Calculated properties

r²SCAN with HSE06 band edges predicts that Zn on Ga's site in MgGa2O4 (space group P4122) (site 4c at 0.25 0.25 0.38) (remark: further charges may be stable) has an emission FWHM at room temperature for electron capture in charge state 0 of 0.67 eV.
r²SCAN with HSE06 band edges gives F on O's site in scheelite-type BaWO4 (space group I41/a) a free-to-bound emission linewidth at room temperature (hole capture in charge state 0) of 0.77 eV.
r²SCAN+rVV10 with HSE06 band edges predicts that a Zr-for-La substitution (Zr<sub>La</sub>) in BaLaAgSe<sub>2</sub>S (space group #63) (remark: further charges may be stable) has a free-to-bound emission linewidth at room temperature (hole capture in charge state 0) of 0.33 eV.
r²SCAN with HSE06 band edges gives a N-for-S substitution (N<sub>S</sub>) in Dy<sub>2</sub>OS<sub>2</sub> (space group #62) (4c site (0.4, 0.25, 0.01)) (remark: further charges may be stable) an emission FWHM at room temperature for electron capture in charge state 0 of 0.49 eV.
r²SCAN+rVV10 with HSE06 band edges gives a Zr-for-Pr substitution (Zr<sub>Pr</sub>) in NaPrTe<sub>2</sub> (space group #227) (remark: further charges may be stable) a free-to-bound emission linewidth at room temperature (hole capture in charge state 0) of 0.26 eV.
r²SCAN with HSE06 band edges predicts that a native O interstitial (O<sub>i</sub>) in ilmenite-type MgSnO<sub>3</sub> (space group #148) has a free-to-bound emission linewidth at room temperature (hole capture in charge state -2) of 0.68 eV.
r²SCAN with HSE06 band edges gives a Cl-for-O substitution (Cl<sub>O</sub>) in α-Sr<sub>3</sub>(PO<sub>4</sub>)<sub>2</sub> (space group #166) (6c site (0, 0, 0.33)) a free-to-bound emission linewidth at room temperature (hole capture in charge state -1) of 1.00 eV.
r²SCAN with HSE06 band edges predicts that the H interstitial (H<sub>i</sub>) in SrSeO<sub>4</sub> (space group #14) has a free-to-bound emission linewidth at room temperature (hole capture in charge state 0) of 0.85 eV.